First-principles data

* cubic Np<sub>3</sub>AgRb<sub>4</sub>O<sub>12</sub> (space group #229): r²SCAN energy above hull 0.0 meV/atom, cohesive energy 5.20 eV/atom, density 6.91 g/cm³, formation energy with spin-orbit coupling -2.585 eV/atom
* Ag3InF6 (space group R-3c): r²SCAN energy above hull 33 meV/atom, cohesive energy 3.43 eV/atom, density 5.83 g/cm³